Task: estimate the DFT (r2SCAN) result for orthorhombic Sc3CuN (Cmcm).
Answer: net moment 0.26 μB/atom

Task: estimate the r2SCAN with HSE06 band edges result for the Sb self-interstitial (Sb_i) in monoclinic Li3SbO4 (P2/c) (remark: further charges may be stable).
Answer: transition level above valence band (+5/+3) 2.10 eV and transition level below conduction band (+5/+3) 3.05 eV